Calculated properties

Within PBEsol on HSE06 bands+SOC, chalcopyrite beryllium silicon nitride (I-42d) (biaxial ε∥ = +0.75%, (100) plane) is found to have a 300 K electron mobility, perpendicular to the plane of strain of 876.0 cm² V⁻¹ s⁻¹, a one-third of the trace of the hole mobility tensor at 300 K of 72.13 cm² V⁻¹ s⁻¹, an average hole mobility in the strained plane at 300 K of 69.81 cm² V⁻¹ s⁻¹ and a mobility of holes along the normal to the strained plane at T = 300 K of 76.77 cm² V⁻¹ s⁻¹.